Ta3Nb4In [No. 123] by r2SCAN -> C11 259 GPa, C12 131 GPa, C13 142 GPa, C33 237 GPa, C44 52.2 GPa, C66 45.9 GPa
ZrAs2O7 [P21/c] by r2SCAN + SOC -> spin splitting of the valence band 0.00 meV, valence-band spin-splitting coefficient α 0.00 eV Å, conduction-electron spin splitting 0.00 meV, spin-splitting coefficient αCB 0.00 eV Å
ZnMnTi2O6 [No. 146] by derived from the RPA on the spins' coupling (on r2SCAN+U's orbitals) (remark: too small to rank the orders) -> energy gain of the best antiparallel spin arrangement over parallel alignment in the random phase approximation 2.8 meV per magnetic atom
HPOF2 [No. 61] by r2SCAN+rVV10 -> E_form -2.01 eV atom⁻¹
MgZn2N2 [No. 164] by r2SCAN (remark: without LO-TO splitting) -> highest-frequency Γ mode without LO–TO splitting 449 cm-1
AuAlTe [No. 12] by r2SCAN+rVV10 -> average Au vibrational frequency ωav 86 cm-1, average Al vibrational frequency ωav 282 cm-1, average Te vibrational frequency ωav 104 cm-1
HfMoSn2Se8 [No. 12], -2.25% biaxial strain in the (010) plane by HSE06 -> net magnetization 0.16 μ_B/atom
ScGe [Cmcm] by r2SCAN -> bulk modulus K 98 GPa
Sc3MgFe2 [P4/mmm] by r2SCAN -> E_form 0.01 eV atom⁻¹
Cs2NiF6 [No. 225] by vdW-DF -> electron effective mass m* 7.37 mₑ
LaPt6Ga4 [No. 187] by r2SCAN -> average net Bader charge per La atom 1.68 e, average net Bader charge per Pt atom -0.74 e, average net Bader charge per Ga atom 0.69 e
Ta5V [No. 123] by r2SCAN (remark: without LO-TO splitting) -> highest-frequency Γ mode without LO–TO splitting 210 cm-1